Computed values

## C10H2F4 [P2_1/c]
r²SCAN+rVV10 results
hole effective mass along [010]: 3.4 mₑ
m_h at 20° to [001]: 3.5 mₑ
effective mass of holes at an angle of 17° to [101]: 5.8 mₑ

## C9H8N2O [P21]
r²SCAN+rVV10 results
hole effective mass m_h* at 6° from [100]: 2.6 mₑ
effective mass of holes at 6° to the ab-plane normal: 10 mₑ
hole effective mass along [010]: 14 mₑ

## USn2Cl8 [C2/m]
r²SCAN+rVV10 results
hole effective mass along [010]: 3.0 mₑ

## InAlSe3 [Cmc2_1]
r²SCAN+rVV10 results
hole effective mass along [010]: 0.63 mₑ
a-axis hole effective mass: 1.2 mₑ
effective hole mass along the crystallographic c axis: 2.7 mₑ

## Al2SnO4F2 [Pnma]
r2SCAN results
effective hole mass along the crystallographic c axis: 1.1 mₑ
hole effective mass along [010]: 4.3 mₑ
a-axis hole effective mass: 12 mₑ

## SrNb2O6 (strontium metaniobate) [C2/m]
r2SCAN results
effective mass of holes at 4° to the ab-plane normal: 1.5 mₑ
hole effective mass m_h* at 4° from [100]: 2.0 mₑ
hole effective mass along [010]: 11 mₑ

## Ba3In2WO9 [P-3m1]
r2SCAN results
valence-band hole effective mass within the ab plane: 2.0 mₑ

## CsInP [C2/m]
r²SCAN+rVV10 results
hole effective mass m_h* at 7° from [100]: 0.41 mₑ
hole effective mass along [010]: 2.3 mₑ
effective mass of holes at 7° to the ab-plane normal: 4.9 mₑ